DFT results

With r²SCAN+rVV10, we obtain for La4PSeS2 (space group P2/m) a convex hull distance ΔE_hull of 8 meV atom⁻¹, a cohesive energy (E_coh) of 5.96 eV per atom, a density of states at the Fermi level of 0.45 per eV per atom, a bare Sommerfeld coefficient of 8.48 mJ/(mol K²) and a density ρ of 5.71 g/cm^3. With r²SCAN, we obtain for BaZn₄Sn₃ (space group P4/mmm) a convex hull distance ΔE_hull of 57 meV atom⁻¹, a cohesive energy (E_coh) of 2.46 eV per atom, a density of states at the Fermi level of 0.30 per eV per atom, a bare Sommerfeld coefficient of 5.68 mJ/(mol K²), a density ρ of 6.51 g/cm^3 and a formation energy with SOC of -0.252 eV per atom. Calculations on BaY₅Zn₆ (space group Cmmm) with r²SCAN yield a convex hull distance ΔE_hull of 85 meV atom⁻¹, a cohesive energy (E_coh) of 2.91 eV per atom, a density of states at the Fermi level of 0.72 per eV per atom, a bare Sommerfeld coefficient of 20.5 mJ/(mol K²) and a density ρ of 5.59 g/cm^3. With r²SCAN, we obtain for PdPt₂Bi (space group Imma) a convex hull distance ΔE_hull of 99 meV atom⁻¹, a cohesive energy (E_coh) of 4.51 eV per atom, a density of states at the Fermi level of 0.61 per eV per atom, a bare Sommerfeld coefficient of 5.76 mJ/(mol K²), a density ρ of 16.36 g/cm^3 and a formation energy with SOC of 0.022 eV per atom. With r²SCAN, we obtain for TiAl3-type Pd3In (space group I4/mmm) a convex hull distance ΔE_hull of 6 meV atom⁻¹, a cohesive energy (E_coh) of 4.17 eV per atom, a density of states at the Fermi level of 0.34 per eV per atom, a bare Sommerfeld coefficient of 3.20 mJ/(mol K²) and a density ρ of 11.27 g/cm^3. With r²SCAN, we obtain for CaIrAlSi2 (space group I-4m2) a convex hull distance ΔE_hull of 30 meV atom⁻¹, a cohesive energy (E_coh) of 5.13 eV per atom, a density of states at the Fermi level of 0.25 per eV per atom, a bare Sommerfeld coefficient of 2.90 mJ/(mol K²), a density ρ of 6.22 g/cm^3 and a formation energy with SOC of -0.692 eV per atom. With r²SCAN+rVV10, we obtain for Ba₂IrS (space group P2₁/m) a convex hull distance ΔE_hull of 99 meV atom⁻¹, a cohesive energy (E_coh) of 5.05 eV per atom, a density of states at the Fermi level of 0.23 per eV per atom, a bare Sommerfeld coefficient of 2.16 mJ/(mol K²), a density ρ of 6.69 g/cm^3 and a formation energy with SOC of -1.261 eV per atom. Calculations on Y₂NiIr₄Si₃ (space group P-4m2) with r²SCAN yield a convex hull distance ΔE_hull of 32 meV atom⁻¹, a cohesive energy (E_coh) of 6.55 eV per atom, a density of states at the Fermi level of 0.47 per eV per atom, a bare Sommerfeld coefficient of 11.2 mJ/(mol K²), a density ρ of 11.01 g/cm^3 and a formation energy with SOC of -0.999 eV per atom. With r²SCAN, we obtain for KNaRu2O8 (space group C2/m) a convex hull distance ΔE_hull of 44 meV atom⁻¹, a cohesive energy (E_coh) of 4.26 eV per atom, a density of states at the Fermi level of 0.41 per eV per atom, a bare Sommerfeld coefficient of 11.5 mJ/(mol K²) and a density ρ of 3.44 g/cm^3. Calculations on Sc₆Pd₅Zn (space group Cmmm) with r²SCAN yield a convex hull distance ΔE_hull of 5 meV atom⁻¹, a cohesive energy (E_coh) of 4.67 eV per atom, a density of states at the Fermi level of 0.62 per eV per atom, a bare Sommerfeld coefficient of 17.5 mJ/(mol K²) and a density ρ of 6.68 g/cm^3. With r²SCAN+rVV10, we obtain for BiPt₂Te₂ (space group P6₃/mmc) a convex hull distance ΔE_hull of 53 meV atom⁻¹, a cohesive energy (E_coh) of 4.28 eV per atom, a density of states at the Fermi level of 0.41 per eV per atom, a bare Sommerfeld coefficient of 4.85 mJ/(mol K²), a density ρ of 11.79 g/cm^3 and a formation energy with SOC of -0.258 eV per atom. Calculations on LuB₂C₂ (space group P4/mbm) with r²SCAN yield a convex hull distance ΔE_hull of 30 meV atom⁻¹, a cohesive energy (E_coh) of 6.87 eV per atom, a density of states at the Fermi level of 0.15 per eV per atom, a bare Sommerfeld coefficient of 1.80 mJ/(mol K²) and a density ρ of 7.57 g/cm^3. With r²SCAN, we obtain for gadolinium tetraboride (GdB4) (space group P4/mbm) a convex hull distance ΔE_hull of 0.0 meV atom⁻¹, a cohesive energy (E_coh) of 6.40 eV per atom, a density of states at the Fermi level of 0.10 per eV per atom, a bare Sommerfeld coefficient of 1.15 mJ/(mol K²) and a density ρ of 6.47 g/cm^3. In experiments on it, the density is 6.47 g/cm³ (tetragonal). With r²SCAN, we obtain for La3Cu2Sn3 (space group Cmcm) a convex hull distance ΔE_hull of 49 meV atom⁻¹, a cohesive energy (E_coh) of 4.35 eV per atom, a density of states at the Fermi level of 0.48 per eV per atom, a bare Sommerfeld coefficient of 9.04 mJ/(mol K²), a density ρ of 7.18 g/cm^3 and a formation energy with SOC of -0.684 eV per atom. With r²SCAN+rVV10, we obtain for KPdNpSe₃ (space group Cmcm) a convex hull distance ΔE_hull of 57 meV atom⁻¹, a cohesive energy (E_coh) of 4.34 eV per atom, a density of states at the Fermi level of 0.42 per eV per atom, a bare Sommerfeld coefficient of 5.94 mJ/(mol K²), a density ρ of 6.64 g/cm^3 and a formation energy with SOC of -1.261 eV per atom. With r²SCAN, we obtain for Sc8MnGa2 (space group Immm) a convex hull distance ΔE_hull of 62 meV atom⁻¹, a cohesive energy (E_coh) of 3.99 eV per atom, a density of states at the Fermi level of 0.56 per eV per atom, a bare Sommerfeld coefficient of 14.5 mJ/(mol K²) and a density ρ of 3.87 g/cm^3. With r²SCAN, we obtain for Y6AsSe5 (space group C2/m) a convex hull distance ΔE_hull of 0.0 meV atom⁻¹, a cohesive energy (E_coh) of 5.36 eV per atom, a density of states at the Fermi level of 0.42 per eV per atom, a bare Sommerfeld coefficient of 12.0 mJ/(mol K²) and a density ρ of 5.76 g/cm^3. With r²SCAN, we obtain for Sr₃Au₃Zn₈ (space group C2/m) a convex hull distance ΔE_hull of 49 meV atom⁻¹, a cohesive energy (E_coh) of 2.37 eV per atom, a density of states at the Fermi level of 0.41 per eV per atom, a bare Sommerfeld coefficient of 13.6 mJ/(mol K²), a density ρ of 8.10 g/cm^3 and a formation energy with SOC of -0.417 eV per atom. Calculations on MgRh₅Al₆ (space group Immm) with r²SCAN yield a convex hull distance ΔE_hull of 62 meV atom⁻¹, a cohesive energy (E_coh) of 5.14 eV per atom, a density of states at the Fermi level of 0.30 per eV per atom, a bare Sommerfeld coefficient of 8.4 mJ/(mol K²) and a density ρ of 7.06 g/cm^3. Calculations on Hf₄Ti₂In₃ (space group C2/m) with r²SCAN yield a convex hull distance ΔE_hull of 34 meV atom⁻¹, a cohesive energy (E_coh) of 4.86 eV per atom, a density of states at the Fermi level of 0.75 per eV per atom, a bare Sommerfeld coefficient of 15.93 mJ/(mol K²), a density ρ of 10.27 g/cm^3 and a formation energy with SOC of -0.192 eV per atom. Calculations on FePt6Al (space group P4/mmm) with r²SCAN yield a convex hull distance ΔE_hull of 8 meV atom⁻¹, a cohesive energy (E_coh) of 5.80 eV per atom, a density of states at the Fermi level of 0.67 per eV per atom, a bare Sommerfeld coefficient of 12.64 mJ/(mol K²), a density ρ of 17.71 g/cm^3 and a formation energy with SOC of -0.485 eV per atom. Calculations on Zr₂CuGa₂ (space group C2/m) with r²SCAN yield a convex hull distance ΔE_hull of 6 meV atom⁻¹, a cohesive energy (E_coh) of 4.78 eV per atom, a density of states at the Fermi level of 0.40 per eV per atom, a bare Sommerfeld coefficient of 4.75 mJ/(mol K²) and a density ρ of 7.32 g/cm^3. With r²SCAN, we obtain for Zr₂CrPd (space group P4/mmm) a convex hull distance ΔE_hull of 118 meV atom⁻¹, a cohesive energy (E_coh) of 4.99 eV per atom, a density of states at the Fermi level of 0.70 per eV per atom, a bare Sommerfeld coefficient of 6.56 mJ/(mol K²) and a density ρ of 7.79 g/cm^3. With r²SCAN, we obtain for YMg4Rh5 (space group P4/mmm) a convex hull distance ΔE_hull of 30 meV atom⁻¹, a cohesive energy (E_coh) of 4.35 eV per atom, a density of states at the Fermi level of 0.43 per eV per atom, a bare Sommerfeld coefficient of 10.0 mJ/(mol K²) and a density ρ of 7.37 g/cm^3.